DFT results

- amorphous germanium tantalum zirconium tellurium oxide (Ta/(Ge+Ta+Zr+Te) = 0.31, Zr/(Ge+Ta+Zr+Te) = 0.05, Te/(Ge+Ta+Zr+Te) = 0.05): r²SCAN+rVV10 (remark: a learned potential made the glass) S_vib(300 K) 2.36 k_B per atom, zero-point vibrational energy 75.6 meV/atom
- amorphous silicon zinc oxide (Zn/(Si+Zn) = 0.23): r²SCAN+rVV10 (remark: a learned potential made the glass; the cells have voids) S_vib(300 K) 1.94 k_B per atom, zero-point vibrational energy 96.7 meV/atom
- amorphous Ti–Zr–Al (47 at.% Ti, 27 at.% Zr and 26 at.% Al): r²SCAN (remark: a learned potential made the glass; some cells are partly ordered) S_vib(300 K) 3.69 k_B per atom, zero-point vibrational energy 35.9 meV/atom
- amorphous Ti63La37 oxide: r²SCAN+rVV10 (remark: a learned potential made the glass) S_vib(300 K) 2.43 k_B per atom, zero-point vibrational energy 67.2 meV/atom
- amorphous SiAlON (21.9 at.% Si, 18.6 at.% Al, 35.1 at.% O and 24.4 at.% N): r²SCAN+rVV10 (remark: a learned potential made the glass) S_vib(300 K) 1.46 k_B per atom, zero-point vibrational energy 101 meV/atom
- amorphous HfScAlON (22.7 at.% Hf, 10.3 at.% Sc, 8.3 at.% Al, 29.3 at.% O and 29.3 at.% N): r²SCAN+rVV10 (remark: a learned potential made the glass) S_vib(300 K) 2.26 k_B per atom, zero-point vibrational energy 72.5 meV/atom
- amorphous titanium lanthanum oxide (La/(Ti+La) = 0.25): r²SCAN+rVV10 (remark: a learned potential made the glass) S_vib(300 K) 2.30 k_B per atom, zero-point vibrational energy 70.0 meV/atom
- amorphous zirconium titanium oxide (Zr₀.₅₅Ti₀.₄₅O₂): r²SCAN+rVV10 (remark: a learned potential made the glass) S_vib(300 K) 2.13 k_B per atom, zero-point vibrational energy 71.7 meV/atom
- amorphous Sb–Te (57 at.% Sb and 43 at.% Te): r²SCAN+rVV10 (remark: a learned potential made the glass) S_vib(300 K) 6.03 k_B per atom, zero-point vibrational energy 17.0 meV/atom
- amorphous Si–As–Se (25 at.% Si, 5 at.% As and 70 at.% Se): r²SCAN+rVV10 (remark: a learned potential made the glass) S_vib(300 K) 4.41 k_B per atom, zero-point vibrational energy 36.5 meV/atom
- amorphous Bi68Nb20Ti12 oxide: r²SCAN+rVV10 (remark: a learned potential made the glass) S_vib(300 K) 3.12 k_B per atom, zero-point vibrational energy 57.2 meV/atom
- amorphous tantalum hafnium lanthanum niobium oxide (Hf/(Ta+Hf+La+Nb) = 0.26, La/(Ta+Hf+La+Nb) = 0.15, Nb/(Ta+Hf+La+Nb) = 0.11): r²SCAN+rVV10 (remark: a learned potential made the glass) S_vib(300 K) 2.51 k_B per atom, zero-point vibrational energy 68.6 meV/atom
- amorphous Si₀.₈₉₃C₀.₁₀₇:H (25 at.% H, 2.216 g/cc): r²SCAN+rVV10 (remark: a learned potential made the glass; the alloy has partly unmixed) S_vib(300 K) 1.96 k_B per atom, zero-point vibrational energy 116 meV/atom
- amorphous Co–Ta–Fe–B (41 at.% Co, 20 at.% Ta, 15 at.% Fe and 24 at.% B): r²SCAN (remark: a learned potential made the glass) S_vib(300 K) 3.13 k_B per atom, zero-point vibrational energy 49.5 meV/atom
- amorphous Si₀.₅₃₅N₀.₄₆₅:H (14 at.% H, 2.864 g/cc): r²SCAN+rVV10 (remark: a learned potential made the glass) S_vib(300 K) 1.26 k_B per atom, zero-point vibrational energy 121 meV/atom
- amorphous Zn67Ga33 oxide: r²SCAN+rVV10 (remark: a learned potential made the glass) S_vib(300 K) 2.66 k_B per atom, zero-point vibrational energy 62.5 meV/atom